According to PBEsol, with HSE06's band energies, chalcopyrite BeSnAs₂ in No. 122 has a weighted electron mobility μ(m*_DOS/m_e)^(3/2) of 190 cm²/Vs, a p-type weighted mobility μ_p(m_d*/m_0)^(3/2) of 120 cm²/Vs, a basal-plane hole mobility (tetragonal, trigonal or hexagonal crystal) of 810 cm²/Vs, a mobility of electrons along the unique axis c of a uniaxial crystal of 82 cm²/Vs and an ambipolar mobility of 460 cm²/Vs.